{"compound": "hexagonal AlTe", "space_group": "P6_3/mmc", "method": "a thermal average over PBEsol's bands (fitted to HSE06's, with spin-orbit coupling)", "valence-band conductivity effective mass based on HSE06 bands [m₀]": 0.389}
{"compound": "monoclinic Mg2Sn2As3P", "space_group": "C2", "method": "a thermal average over PBEsol's bands (fitted to HSE06's, with spin-orbit coupling)", "valence-band conductivity effective mass based on HSE06 bands [m₀]": 0.539}